First-principles data

When p-type transport in Hg1 Mg2 S4 Zn1 (I4̄2m) is calculated with r²SCAN with spin–orbit coupling, the maximum S²σ/τ at 300 K is 21 ×10¹⁰ W/(m K² s), the maximum S²σ/τ at 600 K is 55 ×10¹⁰ W/(m K² s) and the maximum S²σ/τ at 900 K is 77 ×10¹⁰ W/(m K² s).
When conduction electrons in Ag1 Al1 Ge1 Te4 (I4̄) is calculated with HSE06 with spin–orbit coupling, the maximum S²σ/τ at 300 K is 2.5 ×10¹⁰ W/(m K² s), the maximum S²σ/τ at 600 K is 9.6 ×10¹⁰ W/(m K² s) and the maximum S²σ/τ at 900 K is 16 ×10¹⁰ W/(m K² s).
We ran r²SCAN with spin–orbit coupling on electrons in Zn3Al2Se6 (R3) and found that its maximum S²σ/τ at 300 K is 1.7 ×10¹⁰ W/(m K² s), its maximum S²σ/τ at 600 K is 5.7 ×10¹⁰ W/(m K² s) and its maximum S²σ/τ at 900 K is 18 ×10¹⁰ W/(m K² s).
When electrons in ScTaO4 (C2/c) is calculated with HSE06 with spin–orbit coupling, the maximum S²σ/τ at 300 K is 13 ×10¹⁰ W/(m K² s), the maximum S²σ/τ at 600 K is 36 ×10¹⁰ W/(m K² s) and the maximum S²σ/τ at 900 K is 48 ×10¹⁰ W/(m K² s).
We ran r²SCAN with spin–orbit coupling on electrons in BaGaGeH (P3m1) (remark: The undoped crystal's own electrons and holes change the coefficient by 10 μV/K or more up to 10¹⁸ per cm³ at 900 K, and the second set's often at heavier doping and lower temperature too. Those values hang on the gap, and on giving electrons and holes the same relaxation time. r2SCAN usually makes a gap too narrow. HSE06 gives these bands a gap of 0.81 eV) and found that its maximum S²σ/τ at 300 K is 16 ×10¹⁰ W/(m K² s), its maximum S²σ/τ at 600 K is 43 ×10¹⁰ W/(m K² s) and its maximum S²σ/τ at 900 K is 73 ×10¹⁰ W/(m K² s).
When p-type transport in hexagonal antiperovskite Ba₃SbN (P6₃/mmc) is calculated with HSE06 with spin–orbit coupling, the maximum S²σ/τ at 300 K is 3.5 ×10¹⁰ W/(m K² s), the maximum S²σ/τ at 600 K is 13 ×10¹⁰ W/(m K² s) and the maximum S²σ/τ at 900 K is 23 ×10¹⁰ W/(m K² s).
We ran r²SCAN with spin–orbit coupling on p-type transport in strontium selenite (Pnma) and found that its maximum S²σ/τ at 300 K is 19 ×10¹⁰ W/(m K² s), its maximum S²σ/τ at 600 K is 32 ×10¹⁰ W/(m K² s) and its maximum S²σ/τ at 900 K is 37 ×10¹⁰ W/(m K² s).
We ran r²SCAN with spin–orbit coupling on electrons in CaH2P2O7 (C2/c) and found that its maximum S²σ/τ at 300 K is 3.0 ×10¹⁰ W/(m K² s), its maximum S²σ/τ at 600 K is 8.5 ×10¹⁰ W/(m K² s) and its maximum S²σ/τ at 900 K is 16 ×10¹⁰ W/(m K² s).
We ran r²SCAN with spin–orbit coupling on p-type transport in Be1 Hg1 S2 (I4̄2d) and found that its highest power factor normalised by the relaxation time at 300 K with a Seebeck coefficient of magnitude no less than 100 microvolts per K is 15 ×10¹⁰ W/(m K² s).
We ran r²SCAN with spin–orbit coupling on conduction electrons in As3 Ca1 (P1̄) (remark: The undoped crystal's own electrons and holes change the coefficient by 10 μV/K or more up to 10¹⁹ per cm³ at 300 K, up to 10²⁰ at 600 K and up to 10²⁰ at 900 K, and the second set's often at heavier doping and lower temperature too. Those values, of which some even have their sign reversed, hang on the overlap, and on giving electrons and holes the same relaxation time. r2SCAN can close a real gap) and found that its highest power factor normalised by the relaxation time at 900 K with a Seebeck coefficient of magnitude no less than 100 microvolts per K is 40 ×10¹⁰ W/(m K² s).
When holes in ZrSnTe4 (Cmc21) is calculated with HSE06 with spin–orbit coupling, the maximum S²σ/τ at 300 K is 2.6 ×10¹⁰ W/(m K² s), the maximum S²σ/τ at 600 K is 6.9 ×10¹⁰ W/(m K² s) and the maximum S²σ/τ at 900 K is 12 ×10¹⁰ W/(m K² s).
When conduction electrons in As1 Ba4 O1 P1 (Cmcm) is calculated with r²SCAN with spin–orbit coupling (remark: The undoped crystal's own electrons and holes change the coefficient by 10 μV/K or more up to 10¹⁸ per cm³ at 900 K, and the second set's often at heavier doping and lower temperature too. Those values hang on the gap, and on giving electrons and holes the same relaxation time. r2SCAN usually makes a gap too narrow. HSE06 gives these bands a gap of 1.19 eV), the maximum S²σ/τ at 300 K is 2.6 ×10¹⁰ W/(m K² s), the maximum S²σ/τ at 600 K is 6.8 ×10¹⁰ W/(m K² s) and the maximum S²σ/τ at 900 K is 14 ×10¹⁰ W/(m K² s).
We ran HSE06 with spin–orbit coupling on conduction electrons in Cu4 Se4 Ti1 (I4̄2m) and found that its maximum S²σ/τ at 300 K is 12 ×10¹⁰ W/(m K² s), its maximum S²σ/τ at 600 K is 27 ×10¹⁰ W/(m K² s) and its maximum S²σ/τ at 900 K is 41 ×10¹⁰ W/(m K² s).
When holes in Ge2TeS2 (Cc) is calculated with HSE06 with spin–orbit coupling, the highest power factor normalised by the relaxation time at 300 K with a Seebeck coefficient of magnitude no less than 100 microvolts per K is 8.6 ×10¹⁰ W/(m K² s).
We ran r²SCAN with spin–orbit coupling on conduction electrons in As2 K2 Ni1 (Cmcm) (remark: The undoped crystal's own electrons and holes change the coefficient by 10 μV/K or more up to 10¹⁸ per cm³ at 300 K, up to 10¹⁹ at 600 K and up to 10²⁰ at 900 K, and the second set's often at heavier doping and lower temperature too. Those values hang on the gap, and on giving electrons and holes the same relaxation time. r2SCAN usually makes a gap too narrow. HSE06 gives these bands a gap of 1.41 eV) and found that its highest power factor normalised by the relaxation time at 300 K with a Seebeck coefficient of magnitude no less than 100 microvolts per K is 16 ×10¹⁰ W/(m K² s).
We ran r²SCAN with spin–orbit coupling on holes in Sn4SeS3 (Pm) (remark: The undoped crystal's own electrons and holes change the coefficient by 10 μV/K or more up to 10¹⁸ per cm³ at 900 K, and the second set's often at heavier doping and lower temperature too. Those values hang on the gap, and on giving electrons and holes the same relaxation time. r2SCAN usually makes a gap too narrow. HSE06 gives these bands a gap of 0.99 eV) and found that its maximum S²σ/τ at 300 K is 6.2 ×10¹⁰ W/(m K² s) and its maximum S²σ/τ at 900 K is 31 ×10¹⁰ W/(m K² s).